DFT results

According to r²SCAN, monoclinic NaCaBe2(BO3)2F (Cc) (remark: signs depend on the cell's orientation) has an e31 of 0.14 C/m², an e32 of -0.10 C/m², an e33 of 0.03 C/m² and an e35 of 0.22 C/m². At the r2SCAN+rVV10 and r2SCAN level, tetragonal MgAl2Se4 (I-42m) (remark: signs depend on the cell's orientation) shows an e14 of -0.17 C/m² and an e36 of -0.18 C/m². According to PBEsol+U, triclinic AgBiFe2O6(O2) (P1) (remark: signs depend on the cell's orientation) has an e11 of 0.91 C/m², an e12 of 0.94 C/m², an e13 of 0.83 C/m², an e14 of 0.58 C/m², an e15 of -0.04 C/m² and an e16 of -0.74 C/m². At the r²SCAN level, tetragonal ZnIn2GeN4 (I-42m) (remark: signs depend on the cell's orientation) shows an e14 of -0.64 C/m² and an e36 of -0.37 C/m². According to r2SCAN+rVV10 and r2SCAN, triclinic BiScS2 (P1) (remark: signs depend on the cell's orientation) has an e21 of 0.08 C/m², an e22 of -0.05 C/m², an e23 of 0.14 C/m², an e24 of 0.47 C/m², an e25 of -0.30 C/m² and an e26 of -0.04 C/m². At the r²SCAN level, tetragonal KNbSi2O7 (P4bm) (remark: signs depend on the cell's orientation) shows an e15 of -0.05 C/m², an e31 of 0.02 C/m² and an e33 of -1.30 C/m². According to r²SCAN, monoclinic ordered MgSiAs0.5P1.5 (C2) (remark: signs depend on the cell's orientation) has an e14 of -0.18 C/m², an e16 of 0.20 C/m², an e21 of 0.11 C/m², an e22 of 0.01 C/m², an e23 of -0.12 C/m² and an e25 of -0.06 C/m². At the r²SCAN level, hexagonal Y2AgAuO4 (P-6m2) (remark: signs depend on the cell's orientation) shows an e22 of 0.07 C/m². At the r2SCAN+rVV10 and r2SCAN level, orthorhombic Bi2O2(TeO3) (Aem2) (remark: signs depend on the cell's orientation) shows an e15 of 0.66 C/m², an e24 of -0.03 C/m², an e31 of -0.02 C/m², an e32 of -0.19 C/m² and an e33 of 0.38 C/m².